{"formula": "cubic Mo2Y2O7", "sg": "Fd-3m, No. 227", "xc": "DFT (r2SCAN)", "unit-cell volume [Å³]": 1085, "number of formula units Z": 8}
{"formula": "Fe2NiZnN", "sg": "P4/mmm", "xc": "PET-OMat-S (machine-learned potential)", "unit-cell volume [Å³]": 54.43, "number of atoms in the cell": 5}
{"formula": "trigonal AgAlSe2 (silver aluminium selenide)", "sg": "P3m1, No. 156", "xc": "OFR2", "unit-cell volume (4 atoms) [Å³]": 83.89}
{"formula": "Cs2HfBr3I3", "sg": "R3m", "xc": "DFT-PBEsol", "unit-cell volume (hexagonal axes) [Å³]": 1063, "number of formula units Z": 3}